formula  functional  remark  result
silicon(100)/bismuth oxybromide (001) interface  r2SCAN+rVV10 with HSE06 band edges  -  valence offset (film less substrate) 2.76 eV; conduction offset (film less substrate) 1.08 eV
R3c LiNbO3(11-20) on I4/mmm Ba2HfS4(101)  r2SCAN+rVV10 with HSE06 band edges  -  valence offset (film less substrate) -2.38 eV; conduction offset (film less substrate) 1.03 eV
barium sulfide (100)/triclinic HZO(001) [baddeleyite (001)] interface  r2SCAN+rVV10 with HSE06 band edges  -  valence offset (film less substrate) 1.70 eV; conduction offset (film less substrate) -0.61 eV
Pmn21 Cu2ZnSiS4(010) on Fd-3m Ge(111)  r2SCAN+rVV10 with HSE06 band edges  -  valence offset (film less substrate) -1.24 eV; conduction offset (film less substrate) 0.792 eV
tungsten disulfide (0001)/indium phosphide (110) interface, coincidence cell 3  r2SCAN+rVV10 with HSE06 band edges  -  valence offset (film less substrate) 0.0910 eV; conduction offset (film less substrate) 0.213 eV
Fd-3m Ge(110) on Pnma La2TiO5(001)  r2SCAN+rVV10 with HSE06 band edges  -  valence offset (film less substrate) 3.45 eV; conduction offset (film less substrate) -0.97 eV
Ba₂ZnO₃(001)/aluminum phosphide (110) interface  r2SCAN+rVV10 with HSE06 band edges  -  valence offset (film less substrate) -1.18 eV; conduction offset (film less substrate) 1.02 eV
cubic cadmium selenide (110)/t-HfO₂(100) interface  r2SCAN+rVV10 with HSE06 band edges  -  valence offset (film less substrate) 1.94 eV; conduction offset (film less substrate) -2.97 eV
I-42d CuGaS2(110) on F-43m BeSe(110)  r2SCAN+rVV10  -  valence offset (film less substrate) 0.75 eV
AlInP₂(100) [zincblende (110)]/Ba₃Nb₂O₈(011̄5) interface  r2SCAN+rVV10 with HSE06 band edges  -  valence offset (film less substrate) 2.94 eV; conduction offset (film less substrate) -1.06 eV
hexagonal cadmium sulfide (101̄0)/barium zinc oxysulfide (110) interface  r2SCAN+rVV10 with HSE06 band edges  -  valence offset (film less substrate) -0.76 eV; conduction offset (film less substrate) -1.94 eV
Pnma LaGaO3(001) on R-3c LaAlO3(10-14)  r2SCAN+rVV10 with HSE06 band edges  -  valence offset (film less substrate) -0.0426 eV; conduction offset (film less substrate) 0.218 eV
P63mc ZnO(10-10) on Pnma Ca2GeO4(100)  r2SCAN+rVV10 with HSE06 band edges  -  valence offset (film less substrate) 0.84 eV; conduction offset (film less substrate) -2.09 eV
indium phosphide (110)/bismuth orthosilicate (110) interface  r2SCAN+rVV10 with HSE06 band edges  -  valence offset (film less substrate) 1.69 eV
strontium oxide (100)/lithium chloride (100) interface  r2SCAN+rVV10 with HSE06 band edges  -  valence offset (film less substrate) 0.499 eV; conduction offset (film less substrate) -2.62 eV
Fd-3m La2Hf2O7(110) on R-3m RbNdSe2(0001)  r2SCAN+rVV10 with HSE06 band edges  4f levels left out  valence offset (film less substrate) -2.66 eV; conduction offset (film less substrate) 0.73 eV
indium phosphide (110)/cadmium germanium arsenide (110) interface  r2SCAN+rVV10  not checked against measurements  valence offset (film less substrate) -0.41 eV; conduction offset (film less substrate) 0.52 eV
C2/c CaGa4O7(110) on P-3m1 Ge2As2Te5(0001)  r2SCAN+rVV10 with HSE06 band edges  -  valence offset (film less substrate) -2.39 eV; conduction offset (film less substrate) 1.64 eV
MgB₉N(0001)/tin dioxide (101) interface  r2SCAN+rVV10 with HSE06 band edges  -  valence offset (film less substrate) 2.17 eV; conduction offset (film less substrate) 1.67 eV
Pmn21 Ag3AsS4(110) on P21/c HfO2(10-1)  r2SCAN+rVV10 with HSE06 band edges  -  valence offset (film less substrate) 1.50 eV; conduction offset (film less substrate) -2.58 eV
Bi₂Se₃O₁₀(110)/LaOS(110) interface  r2SCAN+rVV10 with HSE06 band edges  -  valence offset (film less substrate) -3.30 eV
silver zinc tin sulfide (103)/copper gallium diselenide (103) interface  r2SCAN+rVV10 with HSE06 band edges  -  valence offset (film less substrate) -0.513 eV; conduction offset (film less substrate) -0.552 eV
cubic zinc sulfide (110)/cuprous oxide (110) interface  r2SCAN+rVV10 with dielectric-dependent hybrid r2SCAN band edges  this method missed its lab check  valence offset (film less substrate) -1.65 eV; conduction offset (film less substrate) 0.57 eV
potassium lanthanum sulfide (101̄4)/cadmium tin arsenide (110) interface  r2SCAN+rVV10 with HSE06 band edges  -  valence offset (film less substrate) -1.91 eV; conduction offset (film less substrate) 1.35 eV
P-3m1 SrMg2Bi2(10-11) on I-42m Zr3GeO8(103)  r2SCAN+rVV10 with HSE06 band edges  -  valence offset (film less substrate) 4.04 eV; conduction offset (film less substrate) -1.11 eV
cubic cadmium sulfide (110)/cubic cadmium selenide (110) interface, coincidence cell 2  r2SCAN+rVV10 with dielectric-dependent hybrid r2SCAN band edges  this method missed its lab check  valence offset (film less substrate) -0.60 eV; conduction offset (film less substrate) 0.25 eV
copper gallium oxide (011̄2)/lead fluoride (110) interface  r2SCAN+rVV10 with HSE06 band edges  -  valence offset (film less substrate) 2.77 eV; conduction offset (film less substrate) -0.217 eV
P212121 Ag2GeO3(001) on Pm-3m SrTiO3(110)  r2SCAN+rVV10 with HSE06 band edges  -  valence offset (film less substrate) 0.594 eV; conduction offset (film less substrate) -1.50 eV
P-3m1 BaMg2Bi2(0001) on F-43m CdSe(110)  r2SCAN+rVV10 with HSE06 band edges  -  valence offset (film less substrate) 1.28 eV; conduction offset (film less substrate) 0.455 eV
strontium pyroniobate (010)/barium stannate (110) interface  r2SCAN+rVV10 with HSE06 band edges  -  valence offset (film less substrate) -0.141 eV; conduction offset (film less substrate) 1.33 eV
copper indium sulfide (110)/Si₃Ge(112) [diamond structure (110)] interface  r2SCAN+rVV10 with HSE06 band edges  not checked against measurements  valence offset (film less substrate) -0.76 eV; conduction offset (film less substrate) -0.40 eV
I4/mmm Ca4Bi2O(001) on P2/c ScTaO4(11-1)  r2SCAN+rVV10 with HSE06 band edges  -  valence offset (film less substrate) 4.71 eV; conduction offset (film less substrate) -0.162 eV